{"formula": "CeOsGeH₂", "sg": "No. 63", "xc": "r²SCAN", "sizes of spin moments (with spin-orbit coupling, Ce) [μB]": 0.74, "net spin moment (with spin-orbit coupling) [μB per formula unit]": 0.74}
{"formula": "LiCeAc₂S₅", "sg": "No. 36", "xc": "r²SCAN", "sizes of spin moments (with spin-orbit coupling, Ce) [μB]": 0.96}
{"formula": "K₄Np₃PuS₈", "sg": "No. 166", "xc": "r2SCAN+rVV10", "sizes of spin moments (with spin-orbit coupling, Np) [μB]": 3.50, "sizes of spin moments (with spin-orbit coupling, Pu) [μB]": 4.62, "net spin moment (with spin-orbit coupling) [μB per formula unit]": 16.48}
{"formula": "Np(BH₄)₄", "sg": "No. 137", "xc": "r2SCAN+rVV10", "sizes of spin moments (with spin-orbit coupling, Np) [μB]": 2.46, "net spin moment (with spin-orbit coupling) [μB per formula unit]": 2.89}
{"formula": "CsAmSe₂", "sg": "No. 194", "xc": "r2SCAN+rVV10", "sizes of spin moments (with spin-orbit coupling, Am) [μB]": 5.79, "net spin moment (with spin-orbit coupling) [μB per formula unit]": 5.85}
{"formula": "Ca₅Cu₂Ir₂O₁₂", "sg": "No. 1", "xc": "r²SCAN", "sizes of spin moments (with spin-orbit coupling, Cu) [μB]": 0.61, "sizes of spin moments (with spin-orbit coupling, Ir) [μB]": 0.69}
{"formula": "CeU₄O₁₀", "sg": "No. 166", "xc": "r2SCAN+U", "sizes of spin moments (with spin-orbit coupling, Ce) [μB]": 0.61, "net spin moment (with spin-orbit coupling) [μB per formula unit]": 7.60}
{"formula": "EuGeTeO₆", "sg": "No. 149", "xc": "r²SCAN", "sizes of spin moments (with spin-orbit coupling, Eu) [μB]": 6.58}
{"formula": "TiTa₃(PO₄)₆", "sg": "No. 1", "xc": "r2SCAN+U", "sizes of spin moments (with spin-orbit coupling, Ti) [μB]": 0.71, "net spin moment (with spin-orbit coupling) [μB per formula unit]": 1.00}
{"formula": "Hg₂MnTe₃", "sg": "No. 156", "xc": "r2SCAN+rVV10", "sizes of spin moments (with spin-orbit coupling, Mn) [μB]": 4.36}
{"formula": "Hf₃FeGe₃", "sg": "No. 12", "xc": "r²SCAN", "sizes of spin moments (with spin-orbit coupling, Fe) [μB]": 2.07}
{"formula": "Ba2Cu2Cm2Ti2O11", "sg": "P4/mmm", "xc": "r2SCAN+U", "sizes of spin moments (with spin-orbit coupling, Cu) [μB]": 0.59}